According to r2SCAN, orthorhombic LaRe2Si2 (space group Imma) has a colour CIELAB (L*) of 76, a colour CIELAB (a*) of -1, a colour CIELAB (b*) of -1 and a colour CIELAB (C*) of 1.

At the r2SCAN level, MgIrPdGa (space group F-43m) shows a colour CIELAB (L*) of 78, a colour CIELAB (a*) of 0.00, a colour CIELAB (b*) of 7 and a colour CIELAB (C*) of 7.